Calculated properties

formula & space group & theory & calculated VBM–CBM gap [eV] \\
\hline
Ti$_{2}$PtS$_{4}$Se$_{2}$ & #156 & r2SCAN+rVV10 & 0.00 \\